Calculated properties

Al₂AuCo [P4/mmm, #123] by r²SCAN -> energy above the convex hull 60 meV atom⁻¹, atomisation energy per atom 4.25 eV per atom, DOS at EF 0.17 per eV per atom, γ_bare 1.64 mJ/(mol K²), calculated density 9.37 g cm⁻³, ΔEf with SOC -0.427 eV per atom
Ag₂HgSiTe₄ [I4̄2m, #121] by PBEsol -> mean linear expansion coefficient α at room temperature 5.431 ppm/K, Grüneisen coefficient at a temperature of 300 K 0.608, heat capacity at constant pressure (300 K) 192.08 J/(mol K), entropy (298.15 K) 368.88 J/(mol K)
Al₂RhTi [P6̄m2, #187] by PET-OMAD-S (machine-learned potential) -> minimum optical phonon frequency ω_min at the Γ point (imaginary modes negative) 129.9 cm^-1, mean linear expansion coefficient α at room temperature 12.94 ppm/K, linear thermal expansivity normal to the c-axis at room temperature 9.061 ppm/K, c-axis coefficient of thermal expansion (CTE) at room temperature 20.69 ppm/K, Grüneisen coefficient at a temperature of 300 K 1.859, heat capacity at constant pressure (300 K) 92.24 J/(mol K)
L12 NbZn3 [Pm-3m] by r²SCAN -> energy above the convex hull 0.0 meV atom⁻¹, atomisation energy per atom 2.91 eV per atom, DOS at EF 0.32 per eV per atom, γ_bare 3.04 mJ/(mol K²), calculated density 8.08 g cm⁻³
Sc2Pd4ZnIn [R-3m] by r²SCAN -> energy above the convex hull 14 meV atom⁻¹, atomisation energy per atom 4.37 eV per atom, DOS at EF 0.51 per eV per atom, γ_bare 9.52 mJ/(mol K²), calculated density 8.70 g cm⁻³
IrO₄Ru [I4₁md, #109] by r²SCAN -> molar heat capacity at constant volume at 50 K 8.4 J/(mol K), molar heat capacity at constant volume at 100 K 32.4 J/(mol K), molar heat capacity at constant volume at 200 K 75.6 J/(mol K), molar heat capacity at constant volume at 298 K 103.2 J/(mol K), molar heat capacity at constant volume at 600 K 135.0 J/(mol K), molar heat capacity at constant volume at 1000 K 144.0 J/(mol K)
Sc4Ni3Ga [R-3m] by r²SCAN -> energy above the convex hull 23 meV atom⁻¹, atomisation energy per atom 4.62 eV per atom, DOS at EF 0.53 per eV per atom, γ_bare 10.08 mJ/(mol K²), calculated density 5.40 g cm⁻³
Cr₄Cu₃MgO₁₂ [Im3̄, #204] by r2SCAN+U -> energy above the convex hull 71 meV atom⁻¹, DOS at EF 0.53 per eV per atom, γ_bare 24.8 mJ/(mol K²), calculated density 5.47 g cm⁻³